Computed values

According to r2SCAN with independent particles and G0W0's gap, at long wavelengths, F8 Hg3 Mo1 O2 Ti1 in Pc, #7 (gap: G0W0, wavelength: 589, thickness: 500) has a zero-frequency IPA refractive index n(0) of 1.87 and a zero-frequency birefringence at the independent-particle level of 0.316.
At the r2SCAN with independent particles and HSE06's gap, at long wavelengths level, P1 Sb1 Se3 in P3, #143 (gap: HSE06, wavelength: 589, thickness: 50) shows a zero-frequency IPA refractive index n(0) of 3.53 and a zero-frequency birefringence at the independent-particle level of 0.237.
According to r2SCAN with independent particles and HSE06's gap, at long wavelengths, O3 Pb2 in R-3c, #167 (gap: HSE06, wavelength: 589, thickness: 500) has a zero-frequency IPA refractive index n(0) of 2.27 and a zero-frequency birefringence at the independent-particle level of 0.089.